Computed values

Formula, Symmetry, System, Method, Binding energy of one added Si atom [eV], Volume that one added Si atom takes up [Å³], Change of the cell's net moment with one Si atom added [μB]
Zr2AlC MAX phase, No. 194, Si in an interstitial position, r²SCAN, 1.53, 1.0, 0.00